First-principles data

BaCl2·H2O [Pnma]
functional: r2SCAN
remark: without LO-TO splitting
top zone-centre optical mode: 3745 cm-1

La1 Mn1 Si1 [P4/nmm], on the lattice of LaMnGe
functional: r2SCAN
remark: doubtful: it relaxed to a cell whose proportions differ from the given one's by over 8%; without LO-TO splitting
top zone-centre optical mode: 266 cm-1

ordered Sn0.25Si0.75 [Pmmn], -2.25% biaxial strain in the (010) plane
functional: PET-OMat-S (machine-learned potential)
remark: without LO-TO splitting
top zone-centre optical mode: 496 cm-1

O1 Se1 Zn2 [I-42d]
functional: r2SCAN
remark: without LO-TO splitting
top zone-centre optical mode: 457 cm-1

Cu4 Li1 Zr1 [F-43m]
functional: PET-OMAD-S (machine-learned potential)
remark: without LO-TO splitting
top zone-centre optical mode: 357 cm-1

Ag1 Cs1 Mg1 Te2 [I-4m2]
functional: PBEsol
remark: without LO-TO splitting
top zone-centre optical mode: 252 cm-1

As1 In5 N2 P2 [R3m], +2.4% biaxial strain in the (0001) plane
functional: r2SCAN
remark: without LO-TO splitting
top zone-centre optical mode: 520 cm-1

Hf1 O4 Sn1 [Cmmm]
functional: PBEsol
remark: without LO-TO splitting
top zone-centre optical mode: 755 cm-1

Ag1 Ga1 S5 Zn3 [P1]
functional: HSE06
remark: without LO-TO splitting
top zone-centre optical mode: 369 cm-1

Ag1 Al1 Cu2 [Pm]
functional: PET-OMAD-S (machine-learned potential)
remark: without LO-TO splitting
top zone-centre optical mode: 314 cm-1

Au1 Ga1 O8 Se2 [C2/m]
functional: PBEsol
remark: without LO-TO splitting
top zone-centre optical mode: 887 cm-1

S2 Te1 Zn3 [Imm2]
functional: PBEsol
remark: without LO-TO splitting
top zone-centre optical mode: 316 cm-1